Within r²SCAN+rVV10, ThSb (Pm-3m) is found to have a thorium 6d density of states at the Fermi energy per eV per thorium atom of 0.71, a thorium 5f density of states at the Fermi energy per eV per thorium atom of 0.15, an antimony 5s density of states at the Fermi energy per eV per antimony atom of 0.002 and an antimony 5p density of states at the Fermi energy per eV per antimony atom of 0.10.
Within r²SCAN+rVV10, Rb2Mo3As3 (#187) is found to have a molybdenum 4d density of states at the Fermi energy per eV per molybdenum atom of 0.54, an arsenic 4s density of states at the Fermi energy per eV per arsenic atom of 0.008 and an arsenic 4p density of states at the Fermi energy per eV per arsenic atom of 0.31.
Within r2SCAN meta-GGA, BaCa2MgIn4 (#166) is found to have a barium 5d density of states at the Fermi energy per eV per barium atom of 0.70, a calcium 3d density of states at the Fermi energy per eV per calcium atom of 0.22, an indium 5s density of states at the Fermi energy per eV per indium atom of 0.050 and an indium 5p density of states at the Fermi energy per eV per indium atom of 0.26.
EuAu2(SO4)4 (#12) was studied in r2SCAN meta-GGA, where its europium 5d density of states at the Fermi energy per eV per europium atom equals 0.019, its europium 4f density of states at the Fermi energy per eV per europium atom equals 3.55, its gold 5d density of states at the Fermi energy per eV per gold atom equals 0.70, its sulfur 3p density of states at the Fermi energy per eV per sulfur atom equals 0.014 and its oxygen 2p density of states at the Fermi energy per eV per oxygen atom equals 0.11.
Ba2Pt3SbO12 (#166) was studied in r2SCAN meta-GGA, where its barium 5d density of states at the Fermi energy per eV per barium atom equals 0.041, its platinum 5d density of states at the Fermi energy per eV per platinum atom equals 0.52, its antimony 5s density of states at the Fermi energy per eV per antimony atom equals 0.003, its antimony 5p density of states at the Fermi energy per eV per antimony atom equals 0.017 and its oxygen 2p density of states at the Fermi energy per eV per oxygen atom equals 0.28.
Within r2SCAN meta-GGA, Ni3Ir7 (#12) is found to have a nickel 3d density of states at the Fermi energy per eV per nickel atom of 0.83 and an iridium 5d density of states at the Fermi energy per eV per iridium atom of 0.92.
Fe5Si (#65) was studied in r2SCAN meta-GGA, where its iron 3d density of states at the Fermi energy per eV per iron atom equals 0.61 and its silicon 3p density of states at the Fermi energy per eV per silicon atom equals 0.24.
Within r2SCAN meta-GGA, Ag4Au3Zn (#12) is found to have a silver 4d density of states at the Fermi energy per eV per silver atom of 0.035, a gold 5d density of states at the Fermi energy per eV per gold atom of 0.088 and a zinc 3d density of states at the Fermi energy per eV per zinc atom of 0.005.
TiVCrMn (#99) was studied in r2SCAN meta-GGA, where its titanium 3d density of states at the Fermi energy per eV per titanium atom equals 0.82, its vanadium 3d density of states at the Fermi energy per eV per vanadium atom equals 0.45, its chromium 3d density of states at the Fermi energy per eV per chromium atom equals 0.70 and its manganese 3d density of states at the Fermi energy per eV per manganese atom equals 0.70.
Within r2SCAN meta-GGA, La6RhAu2C (#14) is found to have a lanthanum 5d density of states at the Fermi energy per eV per lanthanum atom of 1.08, a lanthanum 4f density of states at the Fermi energy per eV per lanthanum atom of 0.10, a rhodium 4d density of states at the Fermi energy per eV per rhodium atom of 0.21, a gold 5d density of states at the Fermi energy per eV per gold atom of 0.064 and a carbon 2p density of states at the Fermi energy per eV per carbon atom of 0.22.
BaMg9Al2 (I41/amd) was studied in r2SCAN meta-GGA, where its barium 5d density of states at the Fermi energy per eV per barium atom equals 1.09 and its aluminum 3p density of states at the Fermi energy per eV per aluminum atom equals 0.33.
CaPdAuGe2 (#119) was studied in r2SCAN meta-GGA, where its calcium 3d density of states at the Fermi energy per eV per calcium atom equals 0.36, its palladium 4d density of states at the Fermi energy per eV per palladium atom equals 0.34, its gold 5d density of states at the Fermi energy per eV per gold atom equals 0.15, its germanium 4s density of states at the Fermi energy per eV per germanium atom equals 0.053 and its germanium 4p density of states at the Fermi energy per eV per germanium atom equals 0.45.
Within r2SCAN meta-GGA, TiPdPtIn (#216) is found to have a titanium 3d density of states at the Fermi energy per eV per titanium atom of 1.67, a palladium 4d density of states at the Fermi energy per eV per palladium atom of 0.43, a platinum 5d density of states at the Fermi energy per eV per platinum atom of 0.39, an indium 5s density of states at the Fermi energy per eV per indium atom of 0.035 and an indium 5p density of states at the Fermi energy per eV per indium atom of 0.39.
Within r²SCAN+U, Sr10Fe10O27 (#25) is found to have a strontium 4d density of states at the Fermi energy per eV per strontium atom of 0.002, an iron 3d density of states at the Fermi energy per eV per iron atom of 0.11 and an oxygen 2p density of states at the Fermi energy per eV per oxygen atom of 0.10.
Sc3SiN2 (#194) was studied in r2SCAN meta-GGA, where its scandium 3d density of states at the Fermi energy per eV per scandium atom equals 0.27, its silicon 3p density of states at the Fermi energy per eV per silicon atom equals 0.17 and its nitrogen 2p density of states at the Fermi energy per eV per nitrogen atom equals 0.012.
Within r2SCAN meta-GGA, Y2Rh2Cu (#15) is found to have an yttrium 4d density of states at the Fermi energy per eV per yttrium atom of 0.42, a rhodium 4d density of states at the Fermi energy per eV per rhodium atom of 0.34 and a copper 3d density of states at the Fermi energy per eV per copper atom of 0.14.
Within r2SCAN meta-GGA, Y2PtCu3Ge4 (P-4m2) is found to have an yttrium 4d density of states at the Fermi energy per eV per yttrium atom of 0.46, a platinum 5d density of states at the Fermi energy per eV per platinum atom of 0.34, a copper 3d density of states at the Fermi energy per eV per copper atom of 0.11, a germanium 4s density of states at the Fermi energy per eV per germanium atom of 0.043 and a germanium 4p density of states at the Fermi energy per eV per germanium atom of 0.28.
YScMo2C3 (Cm) was studied in r2SCAN meta-GGA, where its yttrium 4d density of states at the Fermi energy per eV per yttrium atom equals 0.30, its scandium 3d density of states at the Fermi energy per eV per scandium atom equals 0.35, its molybdenum 4d density of states at the Fermi energy per eV per molybdenum atom equals 0.56 and its carbon 2p density of states at the Fermi energy per eV per carbon atom equals 0.12.
Within r2SCAN meta-GGA, Zr3FeRu2 (#123) is found to have a zirconium 4d density of states at the Fermi energy per eV per zirconium atom of 0.27, an iron 3d density of states at the Fermi energy per eV per iron atom of 0.32 and a ruthenium 4d density of states at the Fermi energy per eV per ruthenium atom of 0.22.
Sr2PtAl (#38) was studied in r2SCAN meta-GGA, where its strontium 4d density of states at the Fermi energy per eV per strontium atom equals 0.53, its platinum 5d density of states at the Fermi energy per eV per platinum atom equals 0.22 and its aluminum 3p density of states at the Fermi energy per eV per aluminum atom equals 0.73.
Fe2NiPt9 (#123) was studied in r2SCAN meta-GGA, where its iron 3d density of states at the Fermi energy per eV per iron atom equals 0.39, its nickel 3d density of states at the Fermi energy per eV per nickel atom equals 1.27 and its platinum 5d density of states at the Fermi energy per eV per platinum atom equals 0.67.
Within r2SCAN meta-GGA, MgZn2Ga8 (#12) is found to have a zinc 3d density of states at the Fermi energy per eV per zinc atom of 0.010, a gallium 4s density of states at the Fermi energy per eV per gallium atom of 0.11 and a gallium 4p density of states at the Fermi energy per eV per gallium atom of 0.30.
Within r2SCAN meta-GGA, HfZrRuIr (#216) is found to have a hafnium 5d density of states at the Fermi energy per eV per hafnium atom of 0.41, a zirconium 4d density of states at the Fermi energy per eV per zirconium atom of 0.51, a ruthenium 4d density of states at the Fermi energy per eV per ruthenium atom of 0.48 and an iridium 5d density of states at the Fermi energy per eV per iridium atom of 0.44.
ScHfSnC (#186) was studied in r2SCAN meta-GGA, where its scandium 3d density of states at the Fermi energy per eV per scandium atom equals 0.36, its hafnium 5d density of states at the Fermi energy per eV per hafnium atom equals 0.39, its tin 5s density of states at the Fermi energy per eV per tin atom equals 0.018, its tin 5p density of states at the Fermi energy per eV per tin atom equals 0.13 and its carbon 2p density of states at the Fermi energy per eV per carbon atom equals 0.037.
Within r2SCAN meta-GGA, SrCa3Pd (#38) is found to have a strontium 4d density of states at the Fermi energy per eV per strontium atom of 0.79, a calcium 3d density of states at the Fermi energy per eV per calcium atom of 0.53 and a palladium 4d density of states at the Fermi energy per eV per palladium atom of 0.068.
VFe2Ni6 (#12) was studied in r2SCAN meta-GGA, where its vanadium 3d density of states at the Fermi energy per eV per vanadium atom equals 1.09, its iron 3d density of states at the Fermi energy per eV per iron atom equals 0.51 and its nickel 3d density of states at the Fermi energy per eV per nickel atom equals 0.62.
VFePd4 (#123) was studied in r2SCAN meta-GGA, where its vanadium 3d density of states at the Fermi energy per eV per vanadium atom equals 1.33, its iron 3d density of states at the Fermi energy per eV per iron atom equals 0.81 and its palladium 4d density of states at the Fermi energy per eV per palladium atom equals 0.36.
Sr2Cu3AgSb4 (P-4m2) was studied in r2SCAN meta-GGA, where its strontium 4d density of states at the Fermi energy per eV per strontium atom equals 0.19, its copper 3d density of states at the Fermi energy per eV per copper atom equals 0.15, its silver 4d density of states at the Fermi energy per eV per silver atom equals 0.096, its antimony 5s density of states at the Fermi energy per eV per antimony atom equals 0.033 and its antimony 5p density of states at the Fermi energy per eV per antimony atom equals 0.49.
Within r2SCAN meta-GGA, Gd2Pd2Pb (#127) is found to have a gadolinium 5d density of states at the Fermi energy per eV per gadolinium atom of 0.65, a gadolinium 4f density of states at the Fermi energy per eV per gadolinium atom of 0.042, a palladium 4d density of states at the Fermi energy per eV per palladium atom of 0.12, a lead 6s density of states at the Fermi energy per eV per lead atom of 0.032 and a lead 6p density of states at the Fermi energy per eV per lead atom of 0.40.
Within r2SCAN meta-GGA, ScZrSi (#129) is found to have a scandium 3d density of states at the Fermi energy per eV per scandium atom of 0.71, a zirconium 4d density of states at the Fermi energy per eV per zirconium atom of 0.86 and a silicon 3p density of states at the Fermi energy per eV per silicon atom of 0.18.
Y3MnPd12 (#123) was studied in r2SCAN meta-GGA, where its yttrium 4d density of states at the Fermi energy per eV per yttrium atom equals 0.41, its manganese 3d density of states at the Fermi energy per eV per manganese atom equals 0.27 and its palladium 4d density of states at the Fermi energy per eV per palladium atom equals 0.43.
La5Rh3 (#2) was studied in r2SCAN meta-GGA, where its lanthanum 5d density of states at the Fermi energy per eV per lanthanum atom equals 0.77, its lanthanum 4f density of states at the Fermi energy per eV per lanthanum atom equals 0.069 and its rhodium 4d density of states at the Fermi energy per eV per rhodium atom equals 0.17.